Computed values

RaPbI₄ (space group C2/m) was studied in r²SCAN shifted to the HSE06 gap + SOC, where its long-wavelength limit of the optical refractive index n∞ equals 2.16, its ε∞ equals 4.67, its refractive index at 589 nm equals 2.33, its birefringence Δn at long wavelengths equals 0.094, its double refraction for 589 nm light equals 0.139 and its Abbe value equals 7.6.

Within DFT (r2SCAN), SrEuAl₃O₇ (space group Cmm2) is found to have a distance to the convex hull of 15 meV atom⁻¹, a cohesive energy per atom of 6.18 eV/atom and a crystal density of 4.54 g/cm³.

Pt₂PSb₂Cl (space group P2₁) was studied in DFT (r2SCAN), where its Pt-site bond length averaged over the 6 nearest neighbours equals 2.645 Å.

Within r²SCAN+rVV10, C₆H₄BCl₃N₂Se (space group C2/m) is found to have a distance to the convex hull of 269 meV atom⁻¹, a cohesive energy per atom of 4.83 eV/atom and a crystal density of 2.09 g/cm³.

Sc6Co2In (space group Immm) was studied in DFT (r2SCAN), where its magnetic transition temperature from mean-field theory (MFT) equals 176 K and its Weiss temperature equals 169 K.

Within PBEsol + SOC, CaMgAu5 (space group I-4m2) is found to have a superconducting transition temperature for μ* = 0.10 of 0.00 K and a superconducting transition temperature for μ* = 0.16 of 0.00 K.

BiCrI₆ (space group C2) was studied in r²SCAN+U+rVV10, where its minimum chromium–iodine bond distance d_min equals 2.76 Å and its minimum bismuth–iodine bond distance d_min equals 3.06 Å.

Within DFT (r2SCAN), SrAuZn2Sn (space group I4mm) is found to have a 5d-projected electron count per Au site in the occupied bands of 9.8, a normalized first moment of the occupied Au 5d projected density of states about EF of -4.82 eV, a 3d-projected electron count per Zn site in the occupied bands of 10, a normalized first moment of the occupied Zn 3d projected density of states about EF of -7.43 eV, a 5s-projected electron count per Sn site in the occupied bands of 1.7 and a normalized first moment of the occupied Sn 5s projected density of states about EF of -7.45 eV.